DFT results

NiPdF6 in R-3 was studied in r²SCAN+U (remark: without LO-TO splitting), where its maximum zone-center phonon frequency (no LO-TO splitting) equals 577 cm-1.
Fluorine at the sulfur position in WSeS in P-3m1 was studied in HSE06, where its (+/0) CTL above the VBM equals 0.60 eV and its (+/0) CTL below the CBM equals 0.79 eV.
MnPt$_{5}$Sb in P4/mmm was studied in HSE06, where its calculated band-gap energy equals 0.0 eV.
Within r²SCAN, Fe$_{8}$Sn in I4/mmm is found to have a R(450 nm) of 51 %, a R(550 nm) of 55 %, a R(633 nm) of 57 % and a R(650 nm) of 57 %.
a (001)-oriented NpPd$_{2}$Si$_{2}$ surface in I4/mmm (Np-terminated, with Si beneath and, on the other side, Si-terminated, with 2 Pd beneath) was studied in r²SCAN, where its γ$_{avg}$ equals 1.76 J/m^2 and its azimuthally averaged mean surface stress (tensile > 0) equals 0.3 N/m.
Within r²SCAN+rVV10 with HSE06 band edges, P-6m2 TaN(10-10) on Pnma Mg2SiO4(100) (remark: this method failed a lab check: a barrier's change between two metals on one substrate) is found to have an n-type Schottky barrier height of 4.39 eV and a p-type Schottky barrier height of 2.39 eV.
Within r²SCAN, Ni$_{3}$Sb$_{2}$Te$_{2}$ in C2/m is found to have a G of 43.6 GPa, a Young's modulus of 113 GPa, a Poisson's ratio ν of 0.29, a mass per unit volume of 8.14 g/cm³, a hydrostatic bulk modulus of 89.2 GPa and a universal anisotropy index A^U of 0.14.
Within r²SCAN with HSE06 band edges, YPd$_{3}$ on top of In$_{2}$AsP(001) (remark: this method failed its lab check) is found to have an n-type Schottky barrier height of 0.00 eV and a p-type Schottky barrier height of 0.76 eV.
Within rev-vdW-DF2, a 2D form of CuBr$_{2}$ in C2/m (2 ML) is found to have a cleaving energy of 0.3 J/m^2.
Mg$_{6}$Pt$_{3}$Sn in P4/mmm was studied in r²SCAN, where its mass per unit volume equals 7.88 g/cm³, its signed distance to the hull of all other phases (positive above) equals 100 meV per atom, its cohesive energy of the solid equals 3.65 eV atom⁻¹ and its total density of states (TDOS) at E$_{F}$ equals 0.31 per eV per atom.
Within r²SCAN+SOC, TaMnRhGa in F-43m is found to have a spin-orbit split-off energy of 0.070 eV, a valence-band spin splitting of 0.00 meV and a conduction-band spin splitting Δ$_{c}$ of 0.00 meV.
Within r²SCAN, HfZr$_{2}$Ni$_{3}$PdAs$_{4}$ in Pm is found to have an elastic modulus c$_{46}$ of -0.9 GPa.
Within HSE06, NbCu$_{2}$ in P6/mmm is found to have a bulk elastic modulus of 170 GPa.
a (101)-oriented scheelite-type HfGeO$_{4}$ surface (thickness t = 13.2 Å) was studied in r²SCAN, where its surface ionization energy equals 6.5 eV.
Within r²SCAN+SOC, conduction-band electrons in chalcopyrite CuBS$_{2}$ is found to have a Seebeck coefficient (1e+18 cm⁻³ doping, 600 K) of -505 uV/K, a Seebeck coefficient (1e+19 cm⁻³ doping, 600 K) of -312 uV/K, a Seebeck coefficient (1e+20 cm⁻³ doping, 600 K) of -159 uV/K and a Seebeck coefficient (1e+21 cm⁻³ doping, 600 K) of -78 uV/K.
Within r²SCAN, SrAl$_{2}$Sb$_{2}$O$_{7}$ in R32 (temp. 300 K) is found to have an a-axis lattice thermal conductivity of 4.4 W/mK, a lattice thermal conductivity along the b axis of 4.4 W/mK and a lattice thermal conductivity along [001] of 3.0 W/mK.
Interstitial Al in amorphous HfO2 (mean over sites) was studied in HSE06 (remark: this method missed its lab check; a learned potential made the glass; only 1 of 6 sites gave a value), where its vertical CTL (+2 → +1) vs. VBM equals 4.95 eV and its energy separation from the vertical +2 → +1 level up to the conduction band edge equals 0.48 eV.
KTlGeSe$_{3}$ in C2/m was studied in r²SCAN+SOC, where its valence-band spin splitting equals 0.00 meV, its linear-in-k valence-band spin-splitting parameter equals 0.00 eV Å, its conduction-band spin splitting Δ$_{c}$ equals 0.00 meV and its k-linear conduction-band spin-splitting coefficient equals 0.00 eV Å.
BaMn$_{3}$(P$_{2}$O$_{7}$)$_{2}$ in P2$_{1}$/c was studied in r²SCAN+U, where its d ln μ/d ln V of the magnetic moment μ equals 0.03 and its hydrostatic bulk modulus equals 83.1 GPa.
Within r²SCAN+rVV10, NiRhTe$_{4}$ in P2/m is found to have an absorption cross section per particle volume (C$_{abs}$/V) for a small sphere immersed in water, 400 to 700 nm of 17 μm²/μm³ and an absorption cross section per particle volume (C$_{abs}$/V) for a small sphere immersed in water, 700 to 1350 nm of 4.4 μm²/μm³.
Within PET-OMat-S (machine-learned potential), ZrTi$_{2}$InB in P4/mmm is found to have an elastic modulus C$_{44}$ of 65.02 GPa, a Poisson's ratio (Voigt–Reuss–Hill average) of 0.218, a polycrystalline longitudinal sound velocity of 6.198 km/s, a polycrystalline shear wave velocity of 3.720 km/s and a Debye temperature Θ$_{D}$ from the average sound velocity of 470.4 K.
DyNi12B6 (dysprosium nickel boride) in R-3m was studied in r²SCAN, where its width of the hyperbolic frequency range equals 0.00 eV and its interband ε$_{2}$ averaged over 800–2500 nm equals 44.
CuZnSe2 in R3m was studied in r²SCAN, where its mass per unit volume equals 5.57 g/cm³, its signed distance to the hull of all other phases (positive above) equals 24 meV per atom, its cohesive energy of the solid equals 3.11 eV atom⁻¹ and its total density of states (TDOS) at E$_{F}$ equals 0.50 per eV per atom.
Ba$_{4}$ZnAl$_{3}$ in Pmm2 was studied in r²SCAN, where its elastic modulus c$_{44}$ equals 11.5 GPa, its elastic modulus c$_{55}$ equals 4.0 GPa and its elastic modulus c$_{66}$ equals 14.3 GPa.